melt-quenched amorphous B₄₂Si₃₀N₂₁H₇ (2.657 g/cm3) | r²SCAN+rVV10 (remark: a learned potential made the glass) | P 4.3 GPa